DFT results

cubic Zr3In (space group Pm-3n) was studied in DFT-PBEsol, where its density of states N(E) averaged over approximately E_F ± 0.4 eV equals 1.118 states/eV per atom.